HSE06 run on ZnCsF4 in C2/c finished: theoretical energy band gap = 1.85 eV